DFT results

YbNi2Si2 (space group I4/mmm); r²SCAN; unscreened plasma energy of free electrons: 4.03 eV; least unscreened plasma energy over polarisations: 3.60 eV; plasmonic quality −ε1/ε2 at 633 nm: 0.59; sunlight absorbed by an opaque piece: 38 %; daylight through a 10 nm film: 44 %; mean interband ε2 from 800 to 2500 nm: 37
Lu3Mn3Ga2Si (space group P-62m); r²SCAN; unscreened plasma energy of free electrons: 1.97 eV; lowest plasmon: 15.34 eV; plasmonic quality −ε1/ε2 at 633 nm: 0.04; sunlight absorbed by an opaque piece: 46 %; daylight through a 10 nm film: 26 %; mean interband ε2 from 800 to 2500 nm: 30
La2Zn3Sn3 (space group Pmmm); r²SCAN; unscreened plasma energy of free electrons: 4.93 eV; least unscreened plasma energy over polarisations: 4.44 eV; lowest plasmon: 13.10 eV; plasmonic quality −ε1/ε2 at 633 nm: 0.62; sunlight absorbed by an opaque piece: 30 %; daylight through a 10 nm film: 22 %
MgCo8 (space group I4/mmm); r²SCAN; unscreened plasma energy of free electrons: 5.51 eV; least unscreened plasma energy over polarisations: 5.33 eV; lowest plasmon: 11.76 eV; plasmonic quality −ε1/ε2 at 633 nm: 0.40; sunlight absorbed by an opaque piece: 31 %; daylight through a 10 nm film: 20 %
Nb5Ir (space group Cmmm); r²SCAN; unscreened plasma energy of free electrons: 5.95 eV; least unscreened plasma energy over polarisations: 5.61 eV; lowest plasmon: 11.64 eV; plasmonic quality −ε1/ε2 at 633 nm: 0.46; sunlight absorbed by an opaque piece: 31 %; daylight through a 10 nm film: 15 %
beta-USi2 (space group P6/mmm); r²SCAN; unscreened plasma energy of free electrons: 2.91 eV; lowest plasmon: 16.67 eV; plasmonic quality −ε1/ε2 at 633 nm: 0.14; sunlight absorbed by an opaque piece: 40 %; daylight through a 10 nm film: 23 %; mean interband ε2 from 800 to 2500 nm: 50
gold diantimonide (space group Cmcm); r2SCAN+rVV10; unscreened plasma energy of free electrons: 7.47 eV; least unscreened plasma energy over polarisations: 5.71 eV; lowest plasmon: 15.11 eV; plasmonic quality −ε1/ε2 at 633 nm: 1.8; sunlight absorbed by an opaque piece: 15 %; daylight through a 10 nm film: 16 %
YFeRu (space group Imma); r²SCAN; unscreened plasma energy of free electrons: 3.83 eV; least unscreened plasma energy over polarisations: 3.38 eV; lowest plasmon: 8.98 eV; plasmonic quality −ε1/ε2 at 633 nm: 0.15; sunlight absorbed by an opaque piece: 38 %; daylight through a 10 nm film: 19 %
Co2AsTe2 (space group P63/mmc); r2SCAN+rVV10; unscreened plasma energy of free electrons: 3.65 eV; least unscreened plasma energy over polarisations: 2.30 eV; lowest plasmon: 6.88 eV; plasmonic quality −ε1/ε2 at 633 nm: 0.09; sunlight absorbed by an opaque piece: 46 %; daylight through a 10 nm film: 31 %
Sc4In3Si (space group Pmm2); r²SCAN; unscreened plasma energy of free electrons: 3.12 eV; least unscreened plasma energy over polarisations: 2.40 eV; lowest plasmon: 13.11 eV; sunlight absorbed by an opaque piece: 50 %; daylight through a 10 nm film: 31 %; width of hyperbolic range: 0.00 eV
CaAu2Zn9 (space group I41/amd); r²SCAN; unscreened plasma energy of free electrons: 4.28 eV; least unscreened plasma energy over polarisations: 3.56 eV; lowest plasmon: 11.10 eV; plasmonic quality −ε1/ε2 at 633 nm: 0.58; sunlight absorbed by an opaque piece: 29 %; daylight through a 10 nm film: 17 %
Au2RhIn (space group P4/mmm); r²SCAN; unscreened plasma energy of free electrons: 4.88 eV; least unscreened plasma energy over polarisations: 2.72 eV; plasmonic quality −ε1/ε2 at 633 nm: 0.01; sunlight absorbed by an opaque piece: 44 %; daylight through a 10 nm film: 31 %; width of hyperbolic range: 0.08 eV
TiNbMo4 (space group Cmmm); r²SCAN; unscreened plasma energy of free electrons: 6.44 eV; least unscreened plasma energy over polarisations: 5.32 eV; lowest plasmon: 11.07 eV; plasmonic quality −ε1/ε2 at 633 nm: 0.00; sunlight absorbed by an opaque piece: 35 %; daylight through a 10 nm film: 15 %
Hf2AsSe2 (space group R-3m); r2SCAN+rVV10; unscreened plasma energy of free electrons: 3.72 eV; least unscreened plasma energy over polarisations: 1.24 eV; lowest plasmon: 19.43 eV; interband onset: 0.81 eV; plasmonic quality −ε1/ε2 at 633 nm: 0.06; sunlight absorbed by an opaque piece: 59 %
Ti4VCo5 (space group P4/mmm); r²SCAN; unscreened plasma energy of free electrons: 3.89 eV; least unscreened plasma energy over polarisations: 3.52 eV; lowest plasmon: 15.93 eV; sunlight absorbed by an opaque piece: 48 %; daylight through a 10 nm film: 19 %; width of hyperbolic range: 0.00 eV
HfRhPdCu (space group Pmmm); r²SCAN; unscreened plasma energy of free electrons: 2.73 eV; least unscreened plasma energy over polarisations: 2.56 eV; lowest plasmon: 9.46 eV; sunlight absorbed by an opaque piece: 45 %; daylight through a 10 nm film: 10 %; width of hyperbolic range: 0.00 eV